Calculated properties

1. VGa2F4 (space group I4/mmm, no. 139): DFT-PBEsol (remark: doubtful) mean distance from the Ga site to its 9 nearest neighbours 3.009 Å